Computed values

We ran r2SCAN with HSE06's shift on amorphous La0.55Zr0.23Lu0.22OxNy (N/(N+O) = 0.47) (remark: a learned potential made the glass) and found that its calculated Tauc gap is 2.853 eV and its index of refraction (n) for 633 nm light is 2.433.
We ran DFT-r2SCAN on monoclinic Li3BaP2 (No. 12) and found that its electron density-of-states effective mass is 2.1 m0, its conduction band effective density of states N_c at 300 K is 7.8e+19 per cm³, its energy separation between the two lowest conduction bands is 0.86 eV, its hole effective mass m_p* is 0.73 m0, its hole density-of-states effective mass is 1.6 m0 and its valence-band effective DOS at 300 K is 5e+19 per cm³.
We ran DFT-r2SCAN on a niobium-on-tantalum substitution in tetragonal Ta2Pd3 (No. 139) (on 1 of 10 sublattice sites) and found that its a-axis lattice constant is 2.821 angstrom, its lattice parameter c is 19.94 angstrom, its average bond length at the dopant site (12 nearest neighbors) is 2.817 angstrom and its per-atom volume change ΔV/V_0 is 0.015 %.
We ran r2SCAN+rVV10 on rhombohedral Pb2PoI2 (No. 166) and found that its lead electric field gradient (V_zz) is 0.74 ×10²¹ V/m², its quadrupole asymmetry parameter for lead is 0.00, its polonium electric field gradient (V_zz) is 4.96 ×10²¹ V/m², its quadrupole asymmetry parameter for polonium is 0.00, its iodine electric field gradient (V_zz) is -0.97 ×10²¹ V/m² and its quadrupole asymmetry parameter for iodine is 0.00.